{"formula": "ordered YCoSi₀.₇₅Ge₀.₂₅", "sg": "#107", "xc": "r2SCAN meta-GGA", "remark": "doubtful: the cells may be in different spin or electronic states, so their differences needn't come from the stated change", "alloy formation enthalpy from the P4/nmm parent compounds YCoSi and YCoGe [meV/atom]": 5.864}
{"formula": "NbGa₃(101)/B(112̄0)", "xc": "r2SCAN+rVV10", "remark": "this method failed a lab check: work of separation", "work of separation (WoS) [J/m2]": 2.98}